Ba3TeS2 [P-3m1]
functional: r²SCAN+rVV10
distance to the convex hull: 27 meV atom⁻¹
cohesive energy (E_coh): 4.87 eV atom⁻¹
D_calc: 4.66 g/cm3
spin-orbit-corrected formation energy per atom: -2.308 eV atom⁻¹

AgBi2RhO6 [R3]
functional: r2SCAN
distance to the convex hull: 61 meV atom⁻¹
cohesive energy (E_coh): 3.91 eV atom⁻¹
D_calc: 8.54 g/cm3
spin-orbit-corrected formation energy per atom: -0.828 eV atom⁻¹

RbZn4AsP2 [P4/mmm]
functional: r2SCAN
distance to the convex hull: 12 meV atom⁻¹
cohesive energy (E_coh): 2.43 eV atom⁻¹
D_calc: 4.72 g/cm3

CsPuF5 [C2/c]
functional: r²SCAN+U
distance to the convex hull: 84 meV atom⁻¹
D_calc: 4.21 g/cm3

KAlGe2O6 [C2/c]
functional: r2SCAN
distance to the convex hull: 81 meV atom⁻¹
cohesive energy (E_coh): 5.13 eV atom⁻¹
D_calc: 3.49 g/cm3

SnPO4 [P21/c]
functional: r2SCAN
distance to the convex hull: 0.0 meV atom⁻¹
cohesive energy (E_coh): 5.14 eV atom⁻¹
D_calc: 4.40 g/cm3
spin-orbit-corrected formation energy per atom: -2.129 eV atom⁻¹

LiGaP2Se6 [P-31c]
functional: r²SCAN+rVV10
distance to the convex hull: 0.0 meV atom⁻¹
cohesive energy (E_coh): 3.29 eV atom⁻¹
D_calc: 4.42 g/cm3

ZnAl2S4 [I-4]
functional: r2SCAN
distance to the convex hull: 0.0 meV atom⁻¹
cohesive energy (E_coh): 4.12 eV atom⁻¹
D_calc: 2.81 g/cm3
experiment: ZnAl2S4 (P63mc): density 2.6 g/cm³

K7O2IBr2 [I4/mmm]
functional: r²SCAN+rVV10
distance to the convex hull: 2 meV atom⁻¹
cohesive energy (E_coh): 2.95 eV atom⁻¹
D_calc: 2.74 g/cm3
spin-orbit-corrected formation energy per atom: -1.561 eV atom⁻¹

NaScSn2Cl8 [P2/m]
functional: r²SCAN+rVV10
distance to the convex hull: 47 meV atom⁻¹
cohesive energy (E_coh): 3.66 eV atom⁻¹
D_calc: 2.99 g/cm3
spin-orbit-corrected formation energy per atom: -1.755 eV atom⁻¹

Tl2YInI6 [R3]
functional: r²SCAN+rVV10
distance to the convex hull: 60 meV atom⁻¹
cohesive energy (E_coh): 3.04 eV atom⁻¹
D_calc: 5.14 g/cm3
spin-orbit-corrected formation energy per atom: -0.948 eV atom⁻¹

Rb2SnP2 [Ibam]
functional: r²SCAN+rVV10
distance to the convex hull: 11 meV atom⁻¹
cohesive energy (E_coh): 2.93 eV atom⁻¹
D_calc: 3.49 g/cm3
spin-orbit-corrected formation energy per atom: -0.482 eV atom⁻¹